When Cmcm ZrGe2(010) on P4/nmm BiOBr(001) is calculated with r2SCAN+rVV10, the shortest interatomic distance across the interface is 2.79 angstrom.